Calculations on SnSiO4 in Immm with r²SCAN+rVV10 yield a volume of the conventional unit cell of 473.7 Å³, a number of formula units Z of 8 and a volume per atom of 9.869 Å³.

Calculations on Nb7Mo in I4/mmm with DFT (PBEsol) yield a volume of the conventional unit cell (Z = 2) of 274.8 Å³ and a volume per atom of 17.18 Å³.

With r2SCAN meta-GGA, we obtain for LaCuP in Cmcm a conventional cell volume of 239.8 Å³ and a number of atoms in the cell of 12.

Calculations on SnGeTe2 in Pmc2_1 with r²SCAN+rVV10 yield a volume of the conventional unit cell of 241.8 Å³ and a number of formula units Z of 2.

Calculations on NbRu in P4/mmm with r2SCAN meta-GGA yield a unit cell volume (2 atoms) of 31.54 Å³.

Calculations on Ba5SrS6 in C2/m with r²SCAN+D3(BJ)-ATM yield a conventional cell volume of 763.4 Å³ and a number of formula units Z of 2.

Calculations on SnPtS4 in P-3m1 with PBE+D3(BJ) yield a unit cell volume of 120.6 Å³ and a number of formula units Z of 1.

Calculations on AsP in Cmc2_1 with rev-vdW-DF2 yield a unit cell volume (Z = 4) of 167.7 Å³ and a volume per atom of 20.97 Å³.